Computed values

| formula | symmetry | functional | result |
|---|---|---|---|
| Ge2As2STe4 | Cm | GGA-PBEsol | cell volume V (Z = 2) 470.8 Å³ |
| ordered AlP0.2As0.8 | I-4m2 | GFN1-xTB (tight binding) | conventional cell volume 431.8 Å³; number of atoms in the cell 20 |
| GeO2 | Ama2 | r²SCAN | conventional cell volume (24 atoms) 392.3 Å³; volume per atom 16.35 Å³ |
| Pd4Cu2Ga | P1 | r²SCAN | volume of the unit cell 194.3 Å³; number of formula units Z 2 |
| KRhSe2 | R-3m | MACE-MPA-0 (machine-learned potential) | cell volume V (hexagonal axes) 284.8 Å³; number of atoms in the cell 12 |
| FeCo2Pd | P4mm | EAM (force field) | conventional cell volume 49.14 Å³; number of formula units Z 1; volume per atom 12.28 Å³ |
| ScInO | R-3m | GGA-PBEsol | volume of the unit cell (hexagonal axes) 310.0 Å³; number of formula units Z 6 |
| AsF5 | P63/mmc | rev-vdW-DF2 | conventional cell volume (Z = 2) 181.8 Å³ |